First-principles data

## Bi2O2S (space group Pnnm)
BEEF-vdW results
unit cell volume: 190.4 Å³
number of formula units Z: 2

## GaInNSb (space group Cm, no. 8)
rVV10 results
cell volume: 346.1 Å³
number of atoms in the cell: 16

## LaCrAsO (space group P4/nmm)
DFT-r2SCAN results
volume of the unit cell: 151.1 Å³
number of atoms in the cell: 8
volume per atom: 18.89 Å³

## IO$_{3}$TiY (space group C2/m, no. 12)
DFT-r2SCAN results
unit cell volume: 473.8 Å³
number of formula units Z: 4

## CsHgLiSe$_{2}$ (space group I-4m2, no. 119)
DFT (LDA) results
conventional cell volume: 259.8 Å³
number of formula units Z: 2

## FeMg$_{24}$Ni$_{7}$O$_{32}$ (space group Pm-3m, no. 221)
r2SCAN+U results
unit cell volume (64 atoms): 592.6 Å³

## O$_{6}$TaTiW (space group P1, no. 1)
r2SCAN+U results
volume of the conventional unit cell (18 atoms): 198.9 Å³
volume per atom: 11.05 Å³

## Cd$_{2}$O$_{7}$Zn$_{5}$ (space group R3m, no. 160)
DFT-r2SCAN results
unit cell volume (hexagonal axes): 543.3 Å³
number of atoms in the cell: 42

## InMgBi (space group P4/nmm)
DFT-PBEsol results
unit-cell volume (6 atoms): 167.3 Å³

## Al$_{2}$Pd$_{5}$ (space group Ibam, no. 72)
DFT-r2SCAN results
unit cell volume: 412.4 Å³
number of formula units Z: 4
volume per atom: 14.73 Å³

## Nb2W2Mo3 (space group C2/m)
PET-MAD-S 1.6 (machine-learned potential) results
conventional cell volume: 229.7 Å³
number of atoms in the cell: 14

## PRbSSe$_{2}$ (space group Immm, no. 71)
DFT-PBEsol results
unit cell volume (20 atoms): 583.3 Å³